Simulation summary

compound & symmetry & system & functional & Seebeck coefficient (1e+18 cm⁻³ doping, 600 K) [μV/K] & Seebeck coefficient (1e+19 cm⁻³ doping, 600 K) [μV/K] & Seebeck coefficient (1e+20 cm⁻³ doping, 600 K) [μV/K] & Seebeck coefficient (1e+21 cm⁻³ doping, 600 K) [μV/K] \\
\hline
platinum selenide PtSe₂ & R3̄m, No. 166 & holes & HSE06 + spin-orbit coupling & 586 & 428 & 233 & 75 \\